| Crystal | Space group | Method | Theoretical band gap [eV] |
|---|---|---|---|
| TaV3 | Fm-3m | DFT (LDA) | 0.00 |